DFT results

r2SCAN predicts that Fr3NbF7 (Cm) has an energy above hull of 30 meV/atom, a density of 5.72 g/cm³ and a formation energy with spin-orbit coupling of -3.123 eV/atom. r2SCAN gives Cd4BeS5 (I-4) (at 300 K) a lattice thermal conductivity of 5.8 W/(m K), an isotopically pure lattice thermal conductivity of 5.9 W/(m K), a lattice thermal conductivity in 100 nm grains of 2.3 W/(m K), a lattice thermal diffusivity of 3.5 mm²/s, an isochoric heat capacity of 1.64 MJ/(m³ K) and a heat capacity weighted anharmonic linewidth percent of frequency of 1.2. B3LYP gives defect chalcopyrite ZnIn2Te4 (on the r2SCAN+rVV10 structure) a computed least direct gap of 1.99 eV. In experiments on it, the smallest direct gap is 1.87 eV (reflectivity). r2SCAN+U gives NiSbO(PO4)2 (Pnma) a sizes of spin moments (with spin-orbit coupling, Ni) of 1.11 μB. r2SCAN predicts that diffusion of interstitial germanium in zinc-blende BN (F-43m) (charge state 0) has a migration barrier (in all three dimensions) of 6.01 eV. HSE06 gives AlGeTe3 (P-31m) a computed layer band gap of 1.99 eV. r2SCAN with HSE06 band edges gives a sulfur-on-zinc antisite in Mg2ZnS3 (Cc) a zero phonon line (hole capture at charge -1) of 2.32 eV, a relaxation energy (hole capture at charge -1) of 1.12 eV, a mean phonon energy (hole capture at charge -1) of 21 meV, a lower bound on the Huang Rhys factor (hole capture at charge -1) of 52.6, a classical barrier to nonradiative capture (hole capture at charge -1) of 0.33 eV and an emission peak if radiative (hole capture at charge -1) of 1.21 eV. r2SCAN+D3(BJ)-ATM gives a neutral silver-on-indium antisite (next to 9 Ag and 3 In) in Ag5In4 (P-1) (36-atom cell, In-rich) (remark: doubtful: it includes the strain energy of another functional's geometry) a defect formation energy of 0.07 eV. PET-OMat-S (machine-learned potential) predicts that Mg3Au4Al (P4/mmm) has a bulk modulus of 86 GPa. r2SCAN predicts that La4NiPd3 (Pmm2) has a reflectance (450 nm) of 44 %, a reflectance (550 nm) of 50 %, a reflectance (633 nm) of 53 % and a reflectance (650 nm) of 54 %. r2SCAN gives La5Ir2Ge5 (C2/m) a resistivity times mean free path along worst axis of 48.6 ×10⁻¹⁶ Ω m². r2SCAN gives Rb3KBi2O5 (Cm) an energy above hull of 34 meV/atom, a cohesive energy of 3.43 eV/atom, a density of 5.05 g/cm³ and a formation energy with spin-orbit coupling of -1.391 eV/atom. r2SCAN predicts that Hf5TiC5 (C2/m) has a shear modulus of 156 GPa, a Young's modulus of 378 GPa, a Poisson ratio of 0.21, a density of 11.5 g/cm³, a hydrostatic bulk modulus of 217 GPa and a universal anisotropy index of 0.04. HSE06 gives K3Sr(BO3)2 (P-3m1) a computed gap of one spin of 5.38 eV. r2SCAN gives YCuZn4 (P-6m2) a bulk modulus of 99 GPa. r2SCAN gives CuIn2Ga8 (P4/mmm) an interband ε2 (3 eV) of 7.9 and an interband ε2 (5 eV) of 2.4. r2SCAN gives Ac4AsS3 (I4/mmm) a least plasma energy over polarisations of 4.91 eV, a ratio of the second-greatest to the greatest of the three principal plasma energies of 1, a share of sunlight that a flat surface absorbs of 43 %, a transmittance of daylight through a film 200 nm thick of 8 %, a plasmonic quality −ε1/ε2 at 555 nm of 0.00 and a reflectance at 555 nm of 6 %. r2SCAN gives Fe2VGa (Fm-3m) a strongest Raman line of 250 cm-1. r2SCAN+U predicts that huntite-type GdCr3(BO3)4 (at 600 K) has a frequency below which heat is carried (50%) of 94 cm-1 and a frequency below which heat is carried (90%) of 285 cm-1. r2SCAN predicts that MnCo2B (Amm2) has a shear modulus of 109 GPa and a Young's modulus of 276 GPa. HSE06 predicts that NaSrZn2F8 (I-4) has a computed gap of one spin of 7.99 eV. PBEsol predicts that MgY3C (Pm-3m) (+3% uniaxial strain along [110]) has a density of states within about 0.2 eV of the Fermi level of 1.330 states/eV per atom, an energy relative to the unstrained cell of 5.299 meV/atom and a uniaxial stress, positive in tension of 2.639 GPa. HSE06 predicts that Mg3Mn3Se4Te2 (P3m1) (on the lattice of Mg3Zn3Se4Te2) has a computed band gap of 1.42 eV. a dielectric-dependent hybrid + spin-orbit coupling predicts that the interface of SrTiO3 with CaSnO3 grown on CaSnO3(001) (remark: this method failed a lab check: barrier for electrons) has an electron barrier from the first layer into the second of 0.526 eV. r2SCAN gives Ti3TaMo8 (Immm) a mean interband ε2 from 800 to 2500 nm of 41. r2SCAN+rVV10 predicts that K2LiGaBi2 (Ibam) has an electron mass (along a) of 0.43 m_e, an electron mass (along b) of 1.1 m_e and an electron mass (along c) of 1.5 m_e. r2SCAN+rVV10 gives Rb2GeTeS2 (C2/m) a computed band gap of 1.71 eV. r2SCAN shifted to the HSE06 gap gives Mg2Pb (Fm-3m) a refractive index at long wavelengths of 4.37, an electronic permittivity of 19.1, a refractive index at 589 nm of 5.00, an onset of direct absorption at 1 per μm of 0.85 eV, a computed onset above band gap of 0.63 eV and an onset of direct absorption at 10 per μm of 1.49 eV. r2SCAN gives FePd2 (I4/mmm) a site moments (Fe) of 3.45 μB and a site moments (Pd) of 0.32 μB. HSE06 gives the (0 0 1) C9H11Cd2NO13 surface (P-1) (top layer H, then 2 H (out of H2O), a half-occupied layer of H, O (out of H2O), O, HO and Cd, from the bulk band edges) a surface electron affinity of 3.13 eV. r2SCAN gives TaNb5W6 (Immm) a volume of 16.8 Å³/atom. r2SCAN predicts that SrPd4As2 (P42/mnm) has a computed band gap of 0.00 eV.